We ran r²SCAN on AlO4Sb [P-42_1m] and found that its B_0 is 221 GPa.
When Fe4PtNi [Cmmm] is calculated with GGA-PBEsol, the B_0 is 191 GPa.
When Au4Ge3InLa2 [P-4m2] is calculated with r²SCAN, the B_0 is 95 GPa.
We ran GGA-PBEsol on CuSbTe2 [Cmmm] and found that its B_0 is 68 GPa.
When LaAu2In [P63/mmc] is calculated with r²SCAN, the B_0 is 87 GPa.
We ran r²SCAN on Au2Ca3Pt [Cmmm] and found that its B_0 is 61 GPa.
When LiAgSO4 [I-4] is calculated with r²SCAN, the B_0 is 49 GPa.
We ran r²SCAN on IrPtSr [Imma] and found that its B_0 is 147 GPa.